Calculated properties

Q: What does SevenNet-0 (machine-learned potential) give for Sn4C3O [Cmmm] (remark: doubtful: it relaxed to a cell whose proportions differ from the given one's by over 8%)?
A: The unit cell volume is 238.2 Å³ and the number of atoms in the cell is 16.

Q: What does PBEsol give for MoIr8 [I4/mmm]?
A: The unit cell volume is 254.5 Å³ and the number of atoms in the cell is 18.

Task: estimate the PET-OMat-S (machine-learned potential) result for LaAu2AgGa2 [P-3m1].
Answer: unit-cell volume (6 atoms) 125.7 Å³

Q: What does r²SCAN+rVV10 give for PtBrCl [Cm]?
A: The unit cell volume (Z = 2) is 150.7 Å³.

Q: What does r²SCAN+rVV10 give for CoNbTe5 [Cmcm]?
A: The cell volume (28 atoms) is 727.4 Å³ and the volume per atom is 25.98 Å³.

Task: estimate the rev-vdW-DF2 result for Sc4TiO8 [C2/m].
Answer: unit-cell volume (26 atoms) 316.7 Å³

Task: estimate the r2SCAN result for W2InGaO8 [Imm2].
Answer: unit cell volume 271.7 Å³, number of formula units Z 2 and volume per atom 11.32 Å³

Q: What does r2SCAN give for Ba11As4Se5 [Cc]?
A: The unit-cell volume (Z = 4) is 2908 Å³.

Task: estimate the r2SCAN result for HfZr2Li3 [I4/mmm].
Answer: conventional cell volume (Z = 4) 447.9 Å³

Q: What does PBE give for Hf3N4 [I-43d]?
A: The cell volume V (28 atoms) is 437.0 Å³.

Task: estimate the r2SCAN result for hexagonal lithium phosphide.
Answer: cell volume V (8 atoms) 118.3 Å³

Q: What does r²SCAN+rVV10 give for α-cadmium sulphate?
A: The volume of the unit cell is 143.8 Å³ and the number of formula units Z is 2.

Task: estimate the PBE result for ordered AlP0.5As0.5 [P3m1].
Answer: cell volume (4 atoms) 88.85 Å³ and volume per atom 22.21 Å³

Task: estimate the LDA result for titanium orthosilicate (TiSiO4) [F-43m].
Answer: unit cell volume 482.2 Å³ and number of atoms in the cell 24

Q: What does HSE03 give for WRu8 [I4/mmm]?
A: The unit cell volume (18 atoms) is 244.6 Å³.

Q: What does AM05 give for HfNb2GeO8 [Cm]?
A: The volume of the unit cell is 335.4 Å³ and the number of atoms in the cell is 24.